Computed values

When Zr4CuPdAs6 in I-42m, #121 is calculated with r2SCAN+SOC, the cell volume V is 448.6 Å³ and the number of atoms in the cell is 24.
We ran r2SCAN+rVV10 on Ta2Te in P4/nmm, #129 and found that its cell volume is 129.2 Å³ and its number of formula units Z is 2.
When Hf2Ni2Sn in P42/mnm, #136 is calculated with PBE, the cell volume V is 340.4 Å³, the number of atoms in the cell is 20 and the volume per atom is 17.02 Å³.
We ran optB86b-vdW on Y2AsN in P4/mmm, #123 and found that its unit cell volume (Z = 1) is 78.89 Å³.
When Fe5Rh3 in Im-3m, #229 is calculated with LDA, the conventional cell volume (Z = 2) is 195.4 Å³.
When PN2 in Pa-3, #205 is calculated with PBE, the volume of the conventional unit cell (12 atoms) is 107.5 Å³.
When silver chromium disulfide in R3m, #160 is calculated with PET-OMat-S (machine-learned potential), the cell volume (hexagonal axes) is 222.1 Å³, the number of formula units Z is 3 and the volume per atom is 18.50 Å³.
When CsInI2 in C2/c, #15 is calculated with PBEsol, the cell volume (16 atoms) is 779.7 Å³.
We ran PBEsol on post-perovskite MgGeO3 in Cmcm and found that its unit cell volume (20 atoms) is 183.5 Å³ and its volume per atom is 9.176 Å³.
When FeCoB in Ima2, #46 is calculated with r²SCAN, the unit cell volume is 106.2 Å³ and the number of atoms in the cell is 12.
We ran r²SCAN on NaNO3 in P63/m and found that its cell volume is 129.4 Å³ and its number of formula units Z is 2.
We ran LDA on ZnPbO2 in P4mm and found that its volume of the unit cell is 62.35 Å³ and its number of atoms in the cell is 4.
When In4NAs2P in R3m, #160 is calculated with HSE06, the unit cell volume (hexagonal axes) is 583.2 Å³ and the number of atoms in the cell is 24.
When Ta3NbN4 in Imm2, #44 is calculated with PBEsol, the conventional cell volume is 170.4 Å³, the number of formula units Z is 2 and the volume per atom is 10.65 Å³.
We ran r2SCAN+rVV10 on RaPtCu in P63/mmc, #194 and found that its volume of the unit cell is 152.0 Å³ and its number of formula units Z is 2.
When Ti3Ni3Al2 in Pm, #6 is calculated with MEAM (force field), the unit cell volume (8 atoms) is 110.7 Å³ and the volume per atom is 13.84 Å³.
When W2Ni2BeB in Pmn21 is calculated with r²SCAN, the conventional cell volume is 126.8 Å³ and the number of formula units Z is 2.
We ran r²SCAN on Ti3Re2AuHg in Cmmm, #65 and found that its unit-cell volume is 455.3 Å³ and its number of formula units Z is 4.
We ran HSE06 on Mg2PbGeBi4 in I-4, #82 and found that its unit-cell volume (16 atoms) is 586.3 Å³.
We ran BLYP on Pb2Ge2SeSTe2 in Pm, #6 (remark: doubtful: the cells may differ in a second way, such as a distortion that only some of them made, so their differences needn't come from the stated change) and found that its unit cell volume (8 atoms) is 282.7 Å³.
When Y4RuAg3 in P4/mmm, #123 is calculated with rev-vdW-DF2, the unit cell volume is 178.5 Å³ and the number of formula units Z is 1.
We ran r2SCAN+rVV10 on YAg3Pd3O8 in R-3m, #166 and found that its volume of the conventional unit cell (hexagonal axes) is 693.0 Å³ and its number of atoms in the cell is 45.
We ran r²SCAN on SrSn4 in Cmcm, #63 and found that its cell volume (20 atoms) is 580.0 Å³.
When Co7Sn3 in C2/m, #12 is calculated with PBEsol, the unit cell volume (20 atoms) is 257.5 Å³ and the volume per atom is 12.88 Å³.
When Au2SnSb2 in R-3m, #166 is calculated with r²SCAN, the cell volume V (hexagonal axes) is 361.1 Å³ and the number of atoms in the cell is 15.
We ran HSE06 on barium germanate in P212121, #19 and found that its unit cell volume (20 atoms) is 344.2 Å³.
When Ba5In2Sb6 in Pbam, #55 is calculated with r2SCAN+rVV10, the cell volume V (26 atoms) is 988.3 Å³.
When ZrNb2Si3Ge3 in C2, #5 is calculated with SOGGA11, the unit-cell volume (Z = 2) is 297.4 Å³.
We ran PET-OMat-S (machine-learned potential) on omega-titanium and found that its cell volume is 51.43 Å³ and its number of atoms in the cell is 3.
We ran r²SCAN on Ca2CdNi2 in Immm and found that its volume of the conventional unit cell (10 atoms) is 205.1 Å³ and its volume per atom is 20.51 Å³.
When rock-salt NbC in Fm-3m is calculated with LDA, the unit cell volume is 86.92 Å³ and the number of formula units Z is 4.
We ran HSE06 on ruthenium(III) oxide in R-3c, #167 and found that its volume of the conventional unit cell (hexagonal axes, Z = 6) is 310.5 Å³ and its volume per atom is 10.35 Å³.